DFT-LDA gives monoclinic Re2MoS5Se [Cm, monoclinic] (remark: doubtful: the gap is so narrow that the bands may be crossed or inverted) a theoretical band-gap energy of 0.1 eV.

PBEsol+SOC gives CeCu2Si2 [I4/mmm] a theoretical band-gap energy of 0.0 eV. Measurements on it find a band gap of 0 eV (a metal, no gap).

HSE06 hybrid DFT gives Sc2HfO5 [Cmcm] a theoretical band-gap energy of 6.6 eV.

N12-SX gives cubic Ir7In [Fm-3m, cubic] a theoretical band-gap energy of 0.0 eV.

r2SCAN+rVV10 predicts that KLiInBr3 [P21/m] has a theoretical band-gap energy of 3.3 eV.

HSE06 hybrid DFT gives rhombohedral CuGeAsSe [R3m, rhombohedral] a theoretical band-gap energy of 0.0 eV.

HSE06 hybrid DFT predicts that rhombohedral Mg2NF [R-3m, rhombohedral] has a theoretical band-gap energy of 2.0 eV.

HSE06 hybrid DFT gives orthorhombic MgCuTe2 [Amm2, orthorhombic] (on the lattice of MgAgTe2) (remark: doubtful: it relaxed to a cell whose proportions differ from the given one's by over 8%) a theoretical band-gap energy of 0.0 eV.

DFT (PBEsol) gives In3BP2Sb2 [Cm] a theoretical band-gap energy of 0.0 eV.

WC gives tetragonal MgScTa [I4mm, tetragonal] (on the lattice of MgScZr) a theoretical band-gap energy of 0.0 eV.

HSE06+D3(BJ) gives monoclinic TeSe2 [C2, monoclinic] (at 8 GPa) a theoretical band-gap energy of 0.0 eV.

r2SCAN+D4 gives cubic LuF3 (lutetium(III) fluoride) [Pm-3m, cubic] a theoretical band-gap energy of 6.6 eV.